r2SCAN+D4 predicts that rhombohedral GaSiAsSe (R3m) has a unit cell volume (hexagonal axes) of 285.6 Å³ and a number of atoms in the cell of 12.